First-principles data

Formula  Symmetry  System  experiment  Functional  Remark  Result
monoclinic Rb2NaMnO4  P21/m, monoclinic  -  -  r2SCAN+U  -  nearest-neighbour bond length d(Mn–O) 1.68 Å; nearest-neighbour bond length d(Na–O) 2.26 Å; nearest-neighbour bond length d(Rb–O) 2.81 Å
hexagonal Y3PtAg2In3  P-62m, hexagonal  -  -  r2SCAN  -  mean net atomic charge of Y from Bader analysis 1.68 e; mean net atomic charge of Pt from Bader analysis -1.64 e; mean net atomic charge of Ag from Bader analysis -1.42 e; mean net atomic charge of In from Bader analysis -0.19 e
triclinic C14H17N5OS2Zn  P-1, triclinic  -  -  r2SCAN+rVV10  -  energy above the convex hull 232 meV per atom; cohesive energy 4.65 eV/atom; D_calc 1.62 g/cc
a-La2O3  -  As-for-La substitution, mean over sites, Fermi level at the valence band's top, against black As and double hcp La  -  r2SCAN  the same calculation in HSE06 failed its lab check; a learned potential made the glass  defect formation enthalpy in charge state +2 1.92 eV; defect formation enthalpy in charge state +1 4.39 eV; defect formation enthalpy in charge state 0 4.84 eV; defect formation enthalpy in charge state -1 7.86 eV
TaZn  P4/mmm  -  -  r2SCAN  -  nearest-neighbour bond length d(Ta–Zn) 2.76 Å; nearest-neighbour spacing d(Ta–Ta) 2.79 Å
a-Zr18.1Hf10.8La7.2O54.3N9.6  -  -  -  r2SCAN+rVV10  a learned potential made the glass; this method failed its lab check; its conductivities tend to be low  diffuson thermal conductivity (Allen-Feldman) at 300 K 0.829 W/(m·K); 300 K thermal diffusivity 0.348 mm²/s
rhombohedral AgIn2SbO6  R3, rhombohedral  -  -  HSE06  -  computed band gap Eg 1.54 eV
tetragonal Cs2SrF4  I4/mmm, tetragonal  -  -  r2SCAN+D4  -  computed direct band gap 6.545 eV
Hg2Mo2O7  P2/c  -  -  r2SCAN+U  -  D_calc 6.99 g/cc; energy above the convex hull of competing phases -3 meV per atom
C12H20N12Na2NiO18  P-1  -  -  HSE06  -  computed band gap Eg 4.82 eV
orthorhombic Cd2ZnS2Se  Imm2, orthorhombic  -  -  SCAN+rVV10  -  formation energy -0.79 eV/atom
orthorhombic B4PAsSb2  Pmm2, orthorhombic  at 3 GPa  -  r2SCAN+D4  -  volume 14.8 Å³/atom
Ba2CuPO  P21/m  at 300 K  -  r2SCAN  -  κL 2.6 W/(m·K); kL (no isotope scattering) 2.6 W/(m·K); κ_lat (grain size 100 nm) 1.7 W/(m·K); phonon thermal diffusivity 1.6 mm²/s; CV/V 1.65 MJ/(m³ K); specific-heat-weighted anharmonic phonon linewidth in percent of frequency 4.4
orthorhombic CePS  Pnma, orthorhombic  -  -  r2SCAN  -  Ce 5d contribution to N(EF) in states per eV per Ce atom 0.027; Ce 4f contribution to N(EF) in states per eV per Ce atom 0.45; P 3p contribution to N(EF) in states per eV per P atom 0.011; S 3p contribution to N(EF) in states per eV per S atom 0.006
GaAl3N4  Pm  N on Ga's site  -  r2SCAN with HSE06 band edges  -  (+1/+2) defect level above the top of the valence band 1.05 eV; (+1/+2) defect level below the bottom of the conduction band 3.88 eV; (0/+1) defect level above the top of the valence band 2.38 eV; (0/+1) defect level below the bottom of the conduction band 2.55 eV; (−1/0) defect level above the top of the valence band 2.53 eV; (−1/0) defect level below the bottom of the conduction band 2.40 eV
cuprosklodowskite (CuU2Si2O10(OH)2·6H2O)  -  -  -  r2SCAN  -  average electron effective mass 29.00 mₑ
monoclinic BiTaF8  P21/m, monoclinic  hole transport  -  r2SCAN + SOC  The holes are so heavy that they may hop rather than move in bands, which the calculation assumes  maximum power factor per unit relaxation time (PF/τ) at 300 K 9.6 ×10¹⁰ W/(m K² s); maximum power factor per unit relaxation time (PF/τ) at 600 K 18 ×10¹⁰ W/(m K² s); maximum power factor per unit relaxation time (PF/τ) at 900 K 22 ×10¹⁰ W/(m K² s)
tetragonal Ba4Sr4Mg  I4/m, tetragonal  -  -  r2SCAN  -  K0 10 GPa
HgRuF6  P-1  -  -  r2SCAN  -  average QTAIM atomic volume of Hg 18.4 Å^3; average QTAIM atomic volume of Ru 10.5 Å^3; average QTAIM atomic volume of F 14.3 Å^3
BiOCl (001)/cubic SrZrO3 (100)  -  -  -  r2SCAN+rVV10 with HSE06 band edges  -  valence-band edge of BiOCl above that of SrZrO3 -2.31 eV; conduction-band edge of BiOCl above that of SrZrO3 -3.80 eV
triclinic Cd2Hg4Se3S3  P1, triclinic  -  -  r2SCAN+D4  -  volume 27.2 Å³/atom
trigonal KYMo2O8  P-3m1, trigonal  -  KYMo2O8 (orthorhombic, Pbcn): density = 4.1 g/cm³ (directly measured)  r2SCAN  -  energy above the convex hull 34 meV per atom; cohesive energy 5.85 eV/atom; D_calc 3.31 g/cc
(01-12)-oriented rhombohedral LiRhF6 surface  R-3, rhombohedral  top layer F, then 2 F  -  r2SCAN  -  E − E_VBM of occupied surface states 0.17 eV; azimuthally averaged tensile surface stress 0.2 N/m
trigonal Ga2TeSe  P3m1, trigonal  neutral vacancy on the Se sublattice (site 3 of 3), 36-atom cell, from the pure elements  -  HSE06+D3(BJ)  doubtful: it includes the strain energy of another functional's geometry  ΔEf 3.89 eV